Computed values

V12FeSn3 (Pmmm) was studied in r2SCAN, where its unit cell volume (Z = 1) equals 231.0 Å³.

Within rev-vdW-DF2, arsenopyrite-type FeSbS is found to have a cell volume V (12 atoms) of 198.1 Å³ and a volume per atom of 16.51 Å³.

Within PBEsol, Cd4ZnHgSe6 (P1) is found to have a unit cell volume (12 atoms) of 326.1 Å³ and a volume per atom of 27.18 Å³.

Within r2SCAN+rVV10, TlAgCd$_2$Cl$_8$ (P2/m) is found to have a unit-cell volume (12 atoms) of 298.0 Å³ and a volume per atom of 24.83 Å³.

Within MEAM (force field), Fe$_3$Co$_3$Ni$_4$ (P4mm) is found to have a conventional cell volume of 113.2 Å³, a number of formula units Z of 1 and a volume per atom of 11.32 Å³.

Within HSE06, Mg2SnGeP4 (I-4) is found to have a unit-cell volume of 374.2 Å³ and a number of formula units Z of 2.

Within SevenNet-l3i5 (machine-learned potential), PtCu (P-6m2) is found to have a cell volume of 28.05 Å³ and a number of formula units Z of 1.

Ir$_4$SbAs$_3$Te$_4$ (Cm) was studied in PBEsol, where its unit cell volume equals 502.8 Å³ and its number of atoms in the cell equals 24.

Within r2SCAN, Lu$_4$CS$_3$ (Cmmm) is found to have a unit cell volume (16 atoms) of 296.3 Å³ and a volume per atom of 18.52 Å³.

Within r2SCAN, VNiAs (Pnma) is found to have a unit cell volume of 154.1 Å³ and a number of formula units Z of 4.

Within PBEsol, PdNi$_6$Au$_3$Sn$_2$ (P-3m1) is found to have a unit-cell volume (Z = 1) of 165.8 Å³.

Within LDA, GaScN$_2$ (Cm) is found to have a conventional cell volume of 291.5 Å³ and a number of atoms in the cell of 24.